[PET-OMat-S (machine-learned potential)] TaTiSi4 (space group Amm2): volume = 14.7 Å³ per atom
[r²SCAN] Pt3Cu4Zn (space group Immm): plasma frequency = 5.02 eV, rms Fermi velocity = 6.18 ×10⁵ m/s, resistivity times mean free path = 13.8 ×10⁻¹⁶ Ω m², lowest plasma frequency = 4.46 eV, highest plasma frequency = 5.68 eV, resistivity times mean free path along best axis = 11.7 ×10⁻¹⁶ Ω m²